First-principles data

At the r²SCAN level, Y2CuTiS5 (space group Cmc21) shows a band center ε_3p − E_VBM of occupied S states of -4.02 eV.